DFT results

r²SCAN run on Ga2ZrO5 [Pbam] finished: ρ = 6.18 g/cc, energy relative to the most stable decomposition products = 122 meV/atom, cohesive energy Ec = 5.78 eV/atom
r²SCAN run on Co2Ni3P3 [I-4m2] finished: ρ = 6.48 g/cc, energy relative to the most stable decomposition products = 37 meV/atom, cohesive energy Ec = 4.67 eV/atom, density of states at the Fermi energy = 0.57 per eV per atom
r²SCAN+rVV10 run on Mg2WSe5 [P-1] finished: ρ = 5.80 g/cc, energy relative to the most stable decomposition products = 75 meV/atom, cohesive energy Ec = 4.09 eV/atom
r²SCAN run on Pb2Sb2O7 [Ima2] finished: ρ = 8.24 g/cc, energy relative to the most stable decomposition products = 4 meV/atom, cohesive energy Ec = 4.29 eV/atom
r²SCAN+rVV10 run on amorphous Al50Hf50 oxide (remark: a learned potential made the glass) finished: mass density = 6.900 g/cc, Young's modulus E = 166.585 GPa, average cation coordination number = 5.546, average bond length d_avg = 1.978 Å, ΔEf = -3.499 eV/atom
r²SCAN run on FeOs4Al3 [P4/mmm] finished: ρ = 13.98 g/cc, energy relative to the most stable decomposition products = 42 meV/atom, cohesive energy Ec = 6.30 eV/atom, density of states at the Fermi energy = 0.53 per eV per atom
r²SCAN run on KTb2CuSe4 [Cmcm] finished: ρ = 5.94 g/cc, energy relative to the most stable decomposition products = -17 meV/atom
rev-vdW-DF2 run on Mg2Hg2Te3I2 [I-4m2] finished: ρ = 5.40 g/cc, energy relative to the most stable decomposition products = 37 meV/atom
r²SCAN run on ordered Hf0.75Ti0.25O2 [P-1] finished: ρ = 8.84 g/cc, energy relative to the most stable decomposition products = 27 meV/atom, cohesive energy Ec = 7.53 eV/atom
r²SCAN run on Hf2NiAl8 [P4/mmm] finished: ρ = 5.88 g/cc, energy relative to the most stable decomposition products = 26 meV/atom, cohesive energy Ec = 4.63 eV/atom, density of states at the Fermi energy = 0.37 per eV per atom
r²SCAN run on B1 BaTe finished: ρ = 4.99 g/cc, energy relative to the most stable decomposition products = -312 meV/atom, cohesive energy Ec = 4.27 eV/atom; vs observed: density = 5.13 g/cm³ (298 K), cohesive energy = 707 kJ/mol, or 3.66 eV per atom (heats of formation)
r²SCAN+rVV10 run on CsY5Ni4Bi4Te2 [P3m1] finished: ρ = 7.50 g/cc, cohesive energy Ec = 4.56 eV/atom
r²SCAN run on Ba2Ti3O8 [C2/m] finished: ρ = 4.83 g/cc, energy relative to the most stable decomposition products = 77 meV/atom, cohesive energy Ec = 6.45 eV/atom; vs observed: Ba2Ti3O8 (phase not stated): density = 5.91 g/cm³
r²SCAN run on Mg3ScN3 [Pnma] finished: ρ = 3.04 g/cc, energy relative to the most stable decomposition products = 241 meV/atom, cohesive energy Ec = 4.40 eV/atom
r²SCAN run on CuNi6O12 [P-1] finished: ρ = 5.24 g/cc, cohesive energy Ec = 4.36 eV/atom
r²SCAN+rVV10 run on amorphous In39Sn39Ge22 oxide (remark: a learned potential made the glass) finished: mass density = 6.24 g/cc
r²SCAN+rVV10 run on MgCuP [Pnma] finished: ρ = 4.54 g/cc, energy relative to the most stable decomposition products = -24 meV/atom, cohesive energy Ec = 3.68 eV/atom
HSE06 run on CsRb3Pd2H4 [Amm2] finished: ρ = 3.989 g/cc, average nearest-neighbour interatomic distance = 2.235 Å, lattice constant a = 6.216 Å, lattice constant b = 6.223 Å, unit-cell parameter c = 13.05 Å, average distance d_avg from Cs to the 5 nearest atoms = 3.103 Å
r²SCAN+rVV10 run on non-crystalline AsTeSe (atomic ratio As:Te:Se = 5:80:15) (remark: a learned potential made the glass) finished: mass density = 5.55 g/cc
r²SCAN+U run on Li3MnAl3O8 [R-3m] finished: ρ = 3.63 g/cc
r²SCAN+rVV10 run on Co2Sb2Se5 [Pmn21] finished: ρ = 6.60 g/cc, energy relative to the most stable decomposition products = 38 meV/atom, cohesive energy Ec = 3.52 eV/atom, density of states at the Fermi energy = 0.19 per eV per atom
r²SCAN run on a-FeNbGaB (atomic ratio Fe:Nb:Ga:B = 56:20:11:13) (remark: a learned potential made the glass) finished: mass density = 7.77 g/cc
r²SCAN run on LaSn6Ru3IrTe6 [R3] finished: ρ = 8.37 g/cc, energy relative to the most stable decomposition products = 158 meV/atom, cohesive energy Ec = 4.10 eV/atom
r²SCAN run on La5Fe2Nb2Si2N7 [I4/mmm] finished: ρ = 6.40 g/cc, energy relative to the most stable decomposition products = 48 meV/atom, cohesive energy Ec = 5.95 eV/atom, density of states at the Fermi energy = 0.25 per eV per atom